DFT results

When La2Au5Al5 (#47) is calculated with r²SCAN, the volume per atom is 19.8 Å^3/atom.
We ran r²SCAN on Ca3Zn (#221) (in the Ca3Mg lattice) (remark: doubtful) and found that its lowest zone-center optical phonon frequency (negative if imaginary) is 15.92 cm^-1.
We ran r²SCAN on Ba2SrIn2 (#164) and found that its Ba 5d projected DOS at the Fermi level (states/eV per Ba atom) is 0.31, its Sr 4d projected DOS at the Fermi level (states/eV per Sr atom) is 0.13, its In 5s projected DOS at the Fermi level (states/eV per In atom) is 0.025 and its In 5p projected DOS at the Fermi level (states/eV per In atom) is 0.21.
We ran r2SCAN+rVV10 on C7H8MnN4O3 (#2) and found that its energy per unit area required to peel a layer from the bulk is 28.8 meV/Å², its per-atom exfoliation energy is 44 meV atom⁻¹, its exfoliation energy of the unrelaxed monolayer is 37.2 meV/Å² and its monolayer IP is 4.11 eV.
When SrPdMg (#187) is calculated with PBEsol, the lowest zone-center optical phonon frequency (negative if imaginary) is 71.23 cm^-1.
We ran r²SCAN on NiInCu2 (#119) and found that its lowest zone-center optical phonon frequency (negative if imaginary) is 128.0 cm^-1, its phonon resistivity ρph perpendicular to c at T = 300 K is 6.542 micro-ohm cm, its phonon-limited resistivity along the c axis at 300 K is 5.503 micro-ohm cm, its dimensionless electron–phonon coupling λel-ph is 0.253 and its mean free path le of conduction electrons at 300 K is 12.99 nm.
We ran r2SCAN+rVV10 on P21/m HfSe3(101) on Pnma Sb2Se3(100) and found that its interface separation energy is 0.21 J m-2, its shortest interatomic distance across the interface is 2.83 Å and its interface dipole Δ is 0.28 eV.
We ran HSE06 on Ca3Se2Te (#164) and found that its calculated band gap is 2.36 eV.